Computed values

## Rb2ZrTe3 (rubidium zirconium telluride) (P21/c)
r2SCAN+rVV10 results
bulk elastic modulus: 16 GPa

## Y2ScFe9 intermetallic (R-3m)
r²SCAN results
bulk elastic modulus: 113 GPa

## F1 N2 Na2 (R-3m)
r2SCAN+rVV10 results
bulk elastic modulus: 46 GPa

## Ti2NbMo2 intermetallic (R-3m)
r²SCAN results
bulk elastic modulus: 177 GPa